tetragonal Ni5AlSe2 (No. 139) was studied in r2SCAN+D3(BJ), where its cell volume (16 atoms) equals 226.9 Å³.
Within r2SCAN+U, Li2NiMnTi2O8 (C2/m) is found to have a cell volume V (28 atoms) of 286.7 Å³.